First-principles data

## AcH₂F₆ in C2/m, no. 12
r2SCAN results
formation enthalpy: -2.71 eV per atom

## Sc₄HfAg in P4/mmm, no. 123
r2SCAN results
net magnetization: 0.00 μ_B/atom

## La₃Cu₃Bi₄ in I4̄3d, no. 220, magnesium-for-copper substitution (Mg_Cu), defect formation energy minimized over growth conditions
r²SCAN+rVV10 with HSE06 band edges results
defect formation energy at mid-gap: 1.16 eV

## CrPd₅P in P4/mmm, no. 123
r2SCAN results
bulk modulus: 171 GPa

## Zr₃Ir₂Cu in P4/mmm, no. 123
HSE06 results
average DOS within approximately ±0.2 eV of the Fermi level: 0.394 states/eV per atom

## SrLa₂P in R3m, no. 160
r²SCAN+rVV10 results
occupation n_5d per La atom: 2.2
E_F-referenced center of mass of the occupied La 5d partial DOS: -1.76 eV
occupation n_4f per La atom: 0.1
E_F-referenced center of mass of the occupied La 4f partial DOS: -1.95 eV
occupation n_3p per P atom: 3.6
E_F-referenced center of mass of the occupied P 3p partial DOS: -2.84 eV

## AgGaCr₄S₈ in F4̄3m, no. 216
r2SCAN results
net magnetization: 0.00 μ_B/atom

## ZrFeGa₅ in P4/mmm, no. 123
r2SCAN results
volume dependence of the magnetic moment, ∂ln m/∂ln V: 2.60
bulk modulus: 105 GPa

## PuSb₄O₁₂ in Im3̄, no. 204
r2SCAN results
magnetization: 0.21 T

## CuZn(110)/YF₃(010) interface
r²SCAN+rVV10 results
interlayer distance at the interface: 2.57 angstrom

## K2NiF4-type Sr₂RuO₄, calcium-for-ruthenium substitution (Ca_Ru), 1 out of 5
PBEsol+DMFT results
long-time d-shell moment in the paramagnet (maximum over sites): 1.513 μ_B
max. d-shell μ_inst: 2.091 μ_B

## SrAu₂Zn₉ in I4₁/amd, no. 141
r2SCAN results
lightness (L*): 85
redness (a*): 0.00
b*: 0.00
CIELAB chroma: 0.00

## C₁₅H₁₇BrN₂O₄ in P2₁, no. 4
r²SCAN+rVV10 results
occupation n_2p per C atom: 2.7
normalized first moment of the occupied C 2p projected density of states about the VBM: -4.54 eV
occupation n_1s per H atom: 0.7
normalized first moment of the occupied H 1s projected density of states about the VBM: -4.99 eV
occupation n_2p per O atom: 4.6
normalized first moment of the occupied O 2p projected density of states about the VBM: -3.09 eV

## ZrNiAs in P6₃/mmc, no. 194
r2SCAN results
resistivity–mean free path product along the worst axis: 182 ×10⁻¹⁶ Ω m²

## LiUSn2S5 in Cmc21
r²SCAN+rVV10 results
E_above_hull: 81 meV/atom
energy of cohesion: 4.37 eV per atom
density ρ: 4.90 g/cm3
heat of formation with spin-orbit effects included: -1.054 eV per atom

## SrRh₂Ir in R3̄m, no. 166
r2SCAN results
occupation n_4d per Rh atom: 8.3
E_F-referenced center of mass of the occupied Rh 4d partial DOS: -2.37 eV
occupation n_5d per Ir atom: 8.0
E_F-referenced center of mass of the occupied Ir 5d partial DOS: -2.59 eV

## EuCo2Si2 in I4/mmm
r2SCAN results
spectral position of the reflectivity minimum: 420 nm
reflectance R(λ_dip): 38 %

## Au(111)/Sr-terminated SrSnO₃(010) interface
r²SCAN+rVV10 results
remark: this method failed a lab check: a work of adhesion's change between two substrates
interfacial cleavage energy: 0.77 J m⁻²
metal–substrate work of adhesion W_a (not exceeding 2σ_metal): 0.77 J m⁻²
wetting angle: 112 deg

## Mg₅Pt₆Ag in Immm, no. 71
r2SCAN results
formation enthalpy: -0.77 eV per atom

## Pt4B in Ccce
r2SCAN results
⟨ε_2^inter⟩ (800–2500 nm): 35

## ScNi₆Ge₄ in P6̄m2, no. 187
r2SCAN results
shear modulus G: 57.0 GPa
elastic modulus: 154 GPa
Poisson's coefficient ν: 0.35
density ρ: 7.96 g/cm3
bulk modulus: 169 GPa
elastic anisotropy (universal index): 0.14

## wurtz-stannite Cu₂MgSiSe₄, copper vacancy (V_Cu)
r²SCAN with HSE06 band edges results
(0/-1) CTL above the VBM: 0.11 eV
(0/-1) CTL below the CBM: 1.99 eV

## Ag₃MnPd₃O₈ in C2/m, no. 12
r2SCAN results
C46: -1.0 GPa

## CrPSe3S in C2/m
r²SCAN+rVV10 shifted to the HSE06 gap results
refractive index along the c axis at 589 nm: 2.94
n(589 nm) for E ⊥ bc: 3.84
refractive index at 589 nm for light polarized along b: 4.12